compound	space group	system	method	average volume per atom [Å3/atom]
LaScSeS2	Pnma	-	HSE06	24.0
As4 Mg2 Si1 Sn1	I-4, No. 82	+1% biaxial strain in the (100) plane	LDA	24.9